Compound, Space group, Functional, Remark, Alloy formation enthalpy from the Fm-3m parent compounds Li2O and Li2S [meV per atom]
Li8S3O, Pm-3m, LDA, doubtful: it includes the strain energy of another functional's geometry, 80.05